Computed values

Compound & Space group & Case & Functional & PCE under the lamp [%] & Open-circuit voltage (V_OC) under the lamp [V] & I_sc per watt of incident lamp light [mA/W] & FF (lamp illumination) [%] \\
\hline
orthorhombic CdZn2Te3 & Cmc2_1 & light: lamp, lifetime: 1, gap: HSE06, bands: semilocal & a photovoltaic cell's simulation (drift-diffusion, with HSE06's gap and AMSET on r2SCAN's bands) & 29.2 & 0.80 & 466 & 78 \\